First-principles data

We ran r2SCAN+U on lanthanum cobalt chromium oxide (La2CoCrO6) in #14 and found that its elastic constant C44 is 85.9 GPa, its elastic constant C55 is 99.5 GPa, its elastic constant C66 is 102 GPa, its elastic constant C15 is 0.2 GPa, its elastic constant C25 is 4.0 GPa and its elastic constant C35 is -4.0 GPa.

When TiPd3In in C2/c is calculated with r²SCAN, the elastic constant C44 is 45.4 GPa, the elastic constant C55 is 33.5 GPa, the elastic constant C66 is 57.5 GPa, the elastic constant C15 is 16.3 GPa, the elastic constant C25 is -26.5 GPa and the elastic constant C35 is -8.3 GPa.

When Ru(TeO3)2 in #14 is calculated with r²SCAN, the elastic constant C11 is 119 GPa, the elastic constant C12 is 20.1 GPa, the elastic constant C13 is 15.9 GPa, the elastic constant C22 is 31.4 GPa, the elastic constant C23 is 25.6 GPa and the elastic constant C33 is 41.9 GPa.

We ran r²SCAN on the Ca-Ni-Sn compound Ca3Ni6Sn5 in #71 and found that its elastic constant C44 is 40.0 GPa, its elastic constant C55 is 60.4 GPa and its elastic constant C66 is 33.9 GPa.

We ran r²SCAN on scandium vanadium boride (ScVB3) in #63 and found that its elastic constant C11 is 408 GPa, its elastic constant C12 is 106 GPa, its elastic constant C13 is 103 GPa, its elastic constant C22 is 554 GPa, its elastic constant C23 is 59.0 GPa and its elastic constant C33 is 550 GPa.

We ran r2SCAN+U+rVV10 on indium chromium fluoride (In2Cr3F8) in #2 and found that its elastic constant C45 is 1.1 GPa, its elastic constant C46 is -0.3 GPa and its elastic constant C56 is 1.4 GPa.

We ran r²SCAN on RbHIF7 in P-1 and found that its elastic constant C11 is 26.2 GPa, its elastic constant C12 is 10.8 GPa, its elastic constant C13 is 12.9 GPa, its elastic constant C22 is 29.9 GPa, its elastic constant C23 is 12.1 GPa and its elastic constant C33 is 28.8 GPa.

When strontium zinc hafnium selenide (Sr2ZnHfSe5) in #36 is calculated with r2SCAN+rVV10, the elastic constant C11 is 113 GPa, the elastic constant C12 is 26.5 GPa, the elastic constant C13 is 30.9 GPa, the elastic constant C22 is 73.2 GPa, the elastic constant C23 is 35.5 GPa and the elastic constant C33 is 67.9 GPa.

We ran r²SCAN on CsCuO2 in Cmcm and found that its elastic constant C44 is 11.4 GPa, its elastic constant C55 is 6.3 GPa and its elastic constant C66 is 7.0 GPa.

When the V-Ru-Ga compound VRu6Ga5 in #71 is calculated with r²SCAN, the elastic constant C11 is 386 GPa, the elastic constant C12 is 178 GPa, the elastic constant C13 is 144 GPa, the elastic constant C22 is 358 GPa, the elastic constant C23 is 178 GPa and the elastic constant C33 is 387 GPa.

When the La-Ir-Zn compound La2Ir2Zn3 in #12 is calculated with r²SCAN, the elastic constant C44 is 62.5 GPa, the elastic constant C55 is 44.4 GPa, the elastic constant C66 is 26.5 GPa, the elastic constant C15 is 0.3 GPa, the elastic constant C25 is 4.5 GPa and the elastic constant C35 is 16.4 GPa.

When lithium platinate in #12 is calculated with r²SCAN, the elastic constant C11 is 232 GPa, the elastic constant C12 is 96.4 GPa, the elastic constant C13 is 62.2 GPa, the elastic constant C22 is 231 GPa, the elastic constant C23 is 61.8 GPa and the elastic constant C33 is 173 GPa.

We ran r²SCAN on Sr7Y6SF30 in #148 and found that its elastic constant C11 is 166 GPa, its elastic constant C12 is 66.3 GPa, its elastic constant C13 is 55.3 GPa, its elastic constant C33 is 161 GPa, its elastic constant C44 is 41.8 GPa and its elastic constant C14 is -5.0 GPa.

When HoIn in Pm-3m is calculated with r²SCAN, the elastic constant C11 is 72.0 GPa, the elastic constant C12 is 59.7 GPa and the elastic constant C44 is 51.4 GPa.

We ran r2SCAN+rVV10 on rubidium praseodymium telluride (RbPrTe4) in #125 and found that its elastic constant C11 is 59.6 GPa, its elastic constant C12 is 33.4 GPa, its elastic constant C13 is 13.6 GPa, its elastic constant C33 is 37.3 GPa, its elastic constant C44 is 13.6 GPa and its elastic constant C66 is 37.4 GPa.

We ran r2SCAN+rVV10 on La6SbAs2P3 in #12 and found that its elastic constant C11 is 157 GPa, its elastic constant C12 is 27.3 GPa, its elastic constant C13 is 30.3 GPa, its elastic constant C22 is 125 GPa, its elastic constant C23 is 61.1 GPa and its elastic constant C33 is 123 GPa.

When vanadium silicide (V2Si) in #62 is calculated with r²SCAN, the elastic constant C11 is 291 GPa, the elastic constant C12 is 112 GPa, the elastic constant C13 is 45.7 GPa, the elastic constant C22 is 239 GPa, the elastic constant C23 is 61.1 GPa and the elastic constant C33 is 317 GPa.

When Y5PTe5 in C2/m is calculated with r2SCAN+rVV10, the elastic constant C11 is 112 GPa, the elastic constant C12 is 16.9 GPa, the elastic constant C13 is 34.5 GPa, the elastic constant C22 is 152 GPa, the elastic constant C23 is 17.5 GPa and the elastic constant C33 is 113 GPa.

When the Y-Ga compound Y2Ga3 in #63 is calculated with r²SCAN, the elastic constant C11 is 114 GPa, the elastic constant C12 is 39.4 GPa, the elastic constant C13 is 40.9 GPa, the elastic constant C22 is 178 GPa, the elastic constant C23 is 39.7 GPa and the elastic constant C33 is 177 GPa.

We ran r2SCAN+rVV10 on strontium lanthanum bismuth nitride (Sr2La4Bi3N2) in #139 and found that its elastic constant C11 is 102 GPa, its elastic constant C12 is 47.3 GPa, its elastic constant C13 is 27.8 GPa, its elastic constant C33 is 97.1 GPa, its elastic constant C44 is 24.1 GPa and its elastic constant C66 is 42.0 GPa.

When iron nickel silicide (Fe3Ni3Si2) in #47 is calculated with r²SCAN, the elastic constant C44 is 103 GPa, the elastic constant C55 is 148 GPa and the elastic constant C66 is 79.7 GPa.

When La2MnScSe6 in P21/c is calculated with r2SCAN+rVV10, the elastic constant C46 is 1.6 GPa.

When the Ta-V-Ru compound Ta3VRu2 in #65 is calculated with r²SCAN, the elastic constant C44 is 76.7 GPa, the elastic constant C55 is 78.8 GPa and the elastic constant C66 is 126 GPa.

We ran r2SCAN+rVV10 on Ge5Te6 in #12 and found that its elastic constant C46 is 3.2 GPa.

When magnesium zirconium nitride (MgZr2N3) in #62 is calculated with r²SCAN, the elastic constant C44 is 162 GPa, the elastic constant C55 is 165 GPa and the elastic constant C66 is 167 GPa.

When MoNiRu in Cmcm is calculated with r²SCAN, the elastic constant C11 is 392 GPa, the elastic constant C12 is 221 GPa, the elastic constant C13 is 201 GPa, the elastic constant C22 is 456 GPa, the elastic constant C23 is 177 GPa and the elastic constant C33 is 482 GPa.

When (XeF2)(IF5) in #87 is calculated with r2SCAN+rVV10, the elastic constant C11 is 37.8 GPa, the elastic constant C12 is 10.1 GPa, the elastic constant C13 is 6.8 GPa, the elastic constant C33 is 37.0 GPa, the elastic constant C44 is 5.9 GPa and the elastic constant C66 is 12.1 GPa.

We ran r²SCAN on platinum aluminum chromium oxide (Pt2AlCrO8) in #71 and found that its elastic constant C11 is 515 GPa, its elastic constant C12 is 117 GPa, its elastic constant C13 is 203 GPa, its elastic constant C22 is 596 GPa, its elastic constant C23 is 45.4 GPa and its elastic constant C33 is 436 GPa.

When MgGaAlTe3Se in P1 is calculated with r2SCAN+rVV10, the elastic constant C44 is 27.7 GPa, the elastic constant C55 is 27.7 GPa, the elastic constant C66 is 22.8 GPa, the elastic constant C14 is 1.1 GPa, the elastic constant C15 is -3.7 GPa and the elastic constant C16 is 3.1 GPa.

When the Mo-Fe-Al compound MoFeAl in #107 is calculated with r²SCAN, the elastic constant C11 is 290 GPa, the elastic constant C12 is 84.3 GPa, the elastic constant C13 is 143 GPa, the elastic constant C33 is 235 GPa, the elastic constant C44 is 153 GPa and the elastic constant C66 is 117 GPa.

When the Zr-Ir compound Zr3Ir5 in #65 is calculated with r²SCAN, the elastic constant C44 is 139 GPa, the elastic constant C55 is 90.5 GPa and the elastic constant C66 is 125 GPa.

When CsAgBr2 in Cmcm is calculated with r2SCAN+rVV10, the elastic constant C44 is 6.0 GPa, the elastic constant C55 is 11.4 GPa and the elastic constant C66 is 8.9 GPa.